Calculated properties

1. Zr2Rh2BiSb (Pm): r²SCAN shifted to the HSE06 gap long-wavelength refractive index 3.95, ε∞ 15.6, real refractive index (589 nm) 5.31, long-wavelength birefringence 0.003, birefringence at a wavelength of 589 nm 0.036, direct optical absorption onset E_onset at 1 μm⁻¹ 2.05 eV
2. Cs4RbK3Br8 (R-3m): r²SCAN+rVV10 shifted to the HSE06 gap long-wavelength refractive index 1.62, ε∞ 2.63, real refractive index (589 nm) 1.64, long-wavelength birefringence 0.004, birefringence at a wavelength of 589 nm 0.004, Abbe number 38
3. Rb2TcBr4Cl2 (I4/mmm): r²SCAN+rVV10 shifted to the HSE06 gap long-wavelength refractive index 2.01, ε∞ 4.03, real refractive index (589 nm) 2.14, long-wavelength birefringence 0.101, birefringence at a wavelength of 589 nm 0.155, direct optical absorption onset E_onset at 1 μm⁻¹ 2.95 eV
4. Tl2UBr2Cl4 (C2/m): r²SCAN+U shifted to the HSE06 gap long-wavelength refractive index 1.87, ε∞ 3.50, real refractive index (589 nm) 1.91, long-wavelength birefringence 0.026, birefringence at a wavelength of 589 nm 0.028, Abbe number 29
5. Ga2SbTe4 (P4/nnc): r²SCAN+rVV10 shifted to the HSE06 gap long-wavelength refractive index 3.46, ε∞ 12.0, real refractive index (589 nm) 4.29, long-wavelength birefringence 0.278, birefringence at a wavelength of 589 nm 0.461, direct optical absorption onset E_onset at 1 μm⁻¹ 1.56 eV
6. KAc2US6 (R3): r²SCAN+rVV10 shifted to the HSE06 gap long-wavelength refractive index 2.20, ε∞ 4.84, real refractive index (589 nm) 2.31, long-wavelength birefringence 0.026, birefringence at a wavelength of 589 nm 0.027, Abbe number 14
7. 4H-BaSrMn2O6: r²SCAN+U shifted to the HSE06 gap long-wavelength refractive index 2.30, ε∞ 5.29, real refractive index (589 nm) 2.42, long-wavelength birefringence 0.116, birefringence at a wavelength of 589 nm 0.144, Abbe number 14
8. HfH2Te (R3m): r²SCAN shifted to the HSE06 gap long-wavelength refractive index 3.95, ε∞ 15.6, real refractive index (589 nm) 3.78, long-wavelength birefringence 0.569, birefringence at a wavelength of 589 nm 0.903, direct optical absorption onset E_onset at 1 μm⁻¹ 1.32 eV
9. BaLa4Cr4TiO15 (C2/c): r²SCAN+U shifted to the HSE06 gap long-wavelength refractive index 2.23, ε∞ 4.96, real refractive index (589 nm) 2.29, long-wavelength birefringence 0.029, birefringence at a wavelength of 589 nm 0.034, Abbe number 25
10. K4TcO5 (I4): r²SCAN shifted to the HSE06 gap long-wavelength refractive index 1.86, ε∞ 3.45, real refractive index (589 nm) 2.01, long-wavelength birefringence 0.153, birefringence at a wavelength of 589 nm 0.281, direct optical absorption onset E_onset at 1 μm⁻¹ 2.33 eV
11. KTlGeSeS2 (P-1): r²SCAN+rVV10 shifted to the HSE06 gap long-wavelength refractive index 2.38, ε∞ 5.65, real refractive index (589 nm) 2.57, long-wavelength birefringence 0.233, birefringence at a wavelength of 589 nm 0.296, direct optical absorption onset E_onset at 1 μm⁻¹ 2.76 eV
12. C3H6N2O2S (P2_1/c): r²SCAN+rVV10 shifted to the HSE06 gap long-wavelength refractive index 1.73, ε∞ 3.01, real refractive index (589 nm) 1.76, long-wavelength birefringence 0.332, birefringence at a wavelength of 589 nm 0.365, Abbe number 34